[MACE-MPA-0 (machine-learned potential)] Nb8Sn (I4/mmm): unit-cell volume (18 atoms) = 335.7 Å³
[r²SCAN] KLi2BN2 (I4/mmm): conventional cell volume (Z = 2) = 140.0 Å³
[MACE-MPA-0 (machine-learned potential)] CoInCu (P3m1): unit cell volume (Z = 1) = 45.86 Å³, volume per atom = 15.29 Å³
[HSE12] YHfB4 (P6/mmm): volume of the unit cell = 64.97 Å³, number of formula units Z = 1
[r²SCAN] In3GaSb2P2 (Cmm2): unit cell volume = 458.7 Å³, number of formula units Z = 2
[r²SCAN] Cs2InGaTe4 (I-42m): unit-cell volume = 629.6 Å³, number of formula units Z = 2
[r2SCAN+rVV10] Ba9Sb3N2 (P-3m1): cell volume V = 486.8 Å³, number of atoms in the cell = 14
[r²SCAN] Yb5Ru19P12 (P-62m): conventional cell volume = 529.2 Å³, number of atoms in the cell = 36